First-principles data

Q: What does PBEsol give for Sc2InAlO6 [No. 187]?
A: The conventional cell volume (10 atoms) is 116.7 Å³.